crystal  space group  case  method  result
CuInMgTe$_3$  Cm  N at the Te position, Wyckoff position 2a (0.84, 0, 0.6)  DD-RSH-CAM  (-1/0) defect level above the top of the valence band 0.69 eV; (-1/0) defect level below the bottom of the conduction band 1.16 eV
CaGaLaPt  Amm2  -  r2SCAN  average Ca Bader charge 1.34 e; average La Bader charge 1.40 e; average Pt Bader charge -1.83 e; average Ga Bader charge -0.91 e
BaTe$_3$ (barium tritelluride)  P-42$_1$m  Se at the Te position, lattice site 4e (0.2, 0.7, 0.5), growth environment where the defect forms most readily  r2SCAN+rVV10 with HSE06 band edges  midgap formation energy 0.16 eV
Hf$_3$MnZr$_2$  Cmmm  -  r2SCAN  CIELAB lightness L* 79; a* value 1; CIE b* -1; chroma C* 1
C$_{22}$H$_{24}$CoN$_4$O$_8$  P-1  -  r2SCAN+rVV10  Weiss constant θ -0.65 K
RhNi7  Fm-3m  -  r2SCAN  volume 11 Å³/atom
SiSn  P-6m2  +1.6% biaxial strain in (0001), no Poisson relaxation  HSE06  ⟨d$_{NN}$⟩ 2.504 Å; min. Si–1NN distance 2.380 Å; distance from Si to its farthest first-shell neighbor 2.629 Å
VRh3  Pm-3m  -  r2SCAN  real part ε$_1$ of the complex permittivity for 633 nm light -7.5; imaginary part of the dielectric function at 633 nm 76
AlGeW  I4mm  -  r2SCAN  CIELAB lightness L* 69; a* value 1; CIE b* -7; chroma C* 7
CoGa$_4$Sr  Pmma  -  r2SCAN  average Sr Bader charge 1.32 e; average Co Bader charge -0.65 e; average Ga Bader charge -0.17 e
PrSn$_2$  Cmmm  -  r2SCAN  superconducting gap with the 4f electrons treated as nonmagnetic 0.071 meV; London penetration depth in the absence of 4f moments 54 nm; SC coherence length (4f electrons treated as nonmagnetic) 1500 nm; γ (with electron-phonon mass enhancement) 4.1 mJ/(K² mol of formula units); N(E$_F$) for both spins 0.40 per eV per atom; free-carrier plasma frequency 4.4 eV
FLiNaNiO$_4$P  P2$_1$/c  -  r2SCAN+U  average Na Bader charge 0.90 e; average Li Bader charge 0.91 e; average Ni Bader charge 1.43 e; average P Bader charge 3.87 e; average O Bader charge -1.57 e; average F Bader charge -0.82 e
tetragonal silver gallium disulfide  -  -  r2SCAN  average linear TEC at T = 1000 K 8.3 ppm/°C; average linear TEC at T = 1300 K 8.3 ppm/°C
BaGaIn  C2/m  (20-1)-oriented surface, Ba-terminated, with Ga beneath  r2SCAN  work function φ 2.5 eV
ScFe4Si2  Pnnm  -  r2SCAN  magnetization M 0.0 μB per atom
TiBrCl  Pmn21  -  r2SCAN+U+rVV10  E_above_hull 4 meV atom⁻¹; ρ 3.57 g/cm³